compound & space group & system & functional & remark & result \\
\hline
columbite-type MgO$_6$V$_2$ & - & electrons as charge carriers & HSE06 + spin-orbit coupling & - & Seebeck coefficient S at room temperature and doping concentration 1e+18 cm⁻³ -713 μV/K; Seebeck coefficient S at room temperature and doping concentration 1e+19 cm⁻³ -515 μV/K; Seebeck coefficient S at room temperature and doping concentration 1e+20 cm⁻³ -320 μV/K; Seebeck coefficient S at room temperature and doping concentration 1e+21 cm⁻³ -146 μV/K \\
AsBePSn & I2$_1$2$_1$2$_1$ & electrons as charge carriers & HSE06 + spin-orbit coupling & - & peak thermoelectric power factor per relaxation time at room temperature for a thermopower magnitude of 100 μV/K or more 7.7 ×10¹⁰ W/(m K² s); peak thermoelectric power factor per relaxation time at 600 K for a thermopower magnitude of 100 μV/K or more 32 ×10¹⁰ W/(m K² s) \\
Ag$_4$CuZn$_5$ & P4/mmm & - & r²SCAN & - & interband part of Im ε(ω) at a photon energy of 0.5 eV 42; interband part of Im ε(ω) at a photon energy of 0.75 eV 12; interband part of Im ε(ω) at a photon energy of 1 eV 3.8; interband part of Im ε(ω) at a photon energy of 1.25 eV 1.9; interband part of Im ε(ω) at a photon energy of 1.5 eV 1.3; interband part of Im ε(ω) at a photon energy of 2 eV 5.7 \\
Y6IrCu2 & Immm & - & r²SCAN & - & bandwidth of hyperbolic dispersion 0.00 eV; mean imaginary part of the interband dielectric function from 800 to 2500 nm 33 \\
CaPb2UO6 & P21/c & - & r²SCAN & - & energy offset between the first and second valence bands 0.00 eV \\
monoclinic HO$_2$Y & - & - & r²SCAN & - & ρ$_{calc}$ 4.58 g cm⁻³; decomposition energy ΔE$_d$ (compound minus competing phases) -25 meV per atom; E$_{coh}$ per atom 5.90 eV atom⁻¹ \\
Ba$_2$O$_{12}$Pt$_3$Ru & R$\bar{3}$m & - & HSE06 & - & computed bandgap 0.0 eV \\
BaMg$_2$O$_8$Sb$_2$ & R$\bar{3}$ & - & r²SCAN & - & V/N 14 Å³ per atom \\
Br$_4$Rb$_2$S & I4/mmm & [100], [001] shear strain component = +1.5% & PBEsol0 & - & computed bandgap 3.8 eV \\
BiCuO$_2$ & P6$_3$/mmc & - & rSCAN & doubtful: it includes the strain energy of another functional's geometry & E$_f$ -0.9 eV atom⁻¹ \\
InSb$_2$Se & R3m & - & r2SCAN+rVV10 & - & Fermi-level DOS projected onto In 5s orbitals (per eV per In atom) 0.28; Fermi-level DOS projected onto In 5p orbitals (per eV per In atom) 0.19; Fermi-level DOS projected onto Sb 5s orbitals (per eV per Sb atom) 0.039; Fermi-level DOS projected onto Sb 5p orbitals (per eV per Sb atom) 0.32; Fermi-level DOS projected onto Se 4p orbitals (per eV per Se atom) 0.33 \\
InMgN$_3$Zr & P2$_1$ & - & r²SCAN & - & V/N 15 Å³ per atom \\
Ni$_3$Se$_4$Tl$_2$ & Fmmm & - & HSE06 & - & computed bandgap 0.9 eV \\
V5CuB6 & Amm2 & - & r²SCAN & - & ρ$_{calc}$ 5.92 g cm⁻³; decomposition energy ΔE$_d$ (compound minus competing phases) 129 meV per atom; E$_{coh}$ per atom 6.06 eV atom⁻¹; electronic density of states at the Fermi level N(E$_F$) 0.13 per eV per atom \\
Br$_6$Na$_2$Zr & P$\bar{3}$1m & - & HSE06 & - & computed minimum direct energy gap 3.88 eV; computed electronic band gap E$_g$ with SOC included 3.73 eV; computed min. direct gap (incl. SOC) 3.76 eV \\
Ag$_5$Cu & Pmmm & - & EAM (force field) & without LO-TO splitting & ω$_{max}$(Γ) 183 cm^-1 \\